Th₃HgC (Pm-3m); r2SCAN meta-GGA; absorptive part of the interband relative permittivity at 3 eV 9.2; absorptive part of the interband relative permittivity at 5 eV 6.9
Sc2TiNi9 (P4/mmm); r2SCAN meta-GGA; absorptive part of the interband relative permittivity at 0.5 eV 17; absorptive part of the interband relative permittivity at 0.75 eV 17; absorptive part of the interband relative permittivity at 1 eV 25; absorptive part of the interband relative permittivity at 1.25 eV 27; absorptive part of the interband relative permittivity at 1.5 eV 40; absorptive part of the interband relative permittivity at 2 eV 46
Y6AsS5 (C2/m); r2SCAN meta-GGA; absorptive part of the interband relative permittivity at 3 eV 1.5; absorptive part of the interband relative permittivity at 5 eV 4.6
La₂Pd₄AgAs₃ (P-4m2); r2SCAN meta-GGA; absorptive part of the interband relative permittivity at 0.5 eV 62; absorptive part of the interband relative permittivity at 0.75 eV 27; absorptive part of the interband relative permittivity at 1 eV 22; absorptive part of the interband relative permittivity at 1.25 eV 17; absorptive part of the interband relative permittivity at 1.5 eV 17; absorptive part of the interband relative permittivity at 2 eV 12
La₄Ag₃Au (Pm); r2SCAN meta-GGA; absorptive part of the interband relative permittivity at 0.5 eV 76; absorptive part of the interband relative permittivity at 0.75 eV 57; absorptive part of the interband relative permittivity at 1 eV 42; absorptive part of the interband relative permittivity at 1.25 eV 34; absorptive part of the interband relative permittivity at 1.5 eV 23; absorptive part of the interband relative permittivity at 2 eV 12
YPdSn2 (P4/nmm); r2SCAN meta-GGA; absorptive part of the interband relative permittivity at 0.5 eV 12; absorptive part of the interband relative permittivity at 0.75 eV 13; absorptive part of the interband relative permittivity at 1 eV 22; absorptive part of the interband relative permittivity at 1.25 eV 19; absorptive part of the interband relative permittivity at 1.5 eV 19; absorptive part of the interband relative permittivity at 2 eV 19
Ca₃AgAl₈ (R3m); r2SCAN meta-GGA; absorptive part of the interband relative permittivity at 0.5 eV 92; absorptive part of the interband relative permittivity at 0.75 eV 45; absorptive part of the interband relative permittivity at 1 eV 37; absorptive part of the interband relative permittivity at 1.25 eV 30; absorptive part of the interband relative permittivity at 1.5 eV 26; absorptive part of the interband relative permittivity at 2 eV 19
Sc2Rh5BeB2 (P4/mbm); r2SCAN meta-GGA; absorptive part of the interband relative permittivity at 3 eV 15; absorptive part of the interband relative permittivity at 5 eV 11